Computed values

Q: What does DFT (r2SCAN) give for MgZn₂GaN₃ in No. 160?
A: The calculated hydrostatic band-gap deformation potential (∂Eg/∂ ln V) is -3.89 eV, the hydrostatic pressure coefficient of Eg is 25.8 meV per GPa and the calculated hydrostatic deformation potential of the lowest direct gap (dE_g^dir/dlnV) is -3.89 eV.

Task: estimate the DFT (r2SCAN) result for inverse perovskite Rb₃AuO.
Answer: calculated hydrostatic band-gap deformation potential (∂Eg/∂ ln V) 1.46 eV, hydrostatic pressure coefficient of Eg -79.2 meV per GPa and calculated hydrostatic deformation potential of the lowest direct gap (dE_g^dir/dlnV) 1.29 eV